Calculated properties

Q: What does DFT (r2SCAN) give for Ti3TaFe8 in R3m?
A: The Ti 3d electron count per atom (filled states) is 2.9, the occupied Ti 3d band centre relative to EF is -2.12 eV, the Ta 5d electron count per atom (filled states) is 4.1, the occupied Ta 5d band centre relative to EF is -2.72 eV, the Fe 3d electron count per atom (filled states) is 6.8 and the occupied Fe 3d band centre relative to EF is -2.73 eV.

Q: What does r2SCAN+rVV10 give for Zr(BH4)4 in P-43m?
A: The Zr 4d electron count per atom (filled states) is 2.5, the centre of gravity of the occupied Zr 4d states with respect to the top of the valence band is -2.57 eV, the B 2p electron count per atom (filled states) is 2.6, the centre of gravity of the occupied B 2p states with respect to the top of the valence band is -1.32 eV, the H 1s electron count per atom (filled states) is 0.9 and the centre of gravity of the occupied H 1s states with respect to the top of the valence band is -2.52 eV.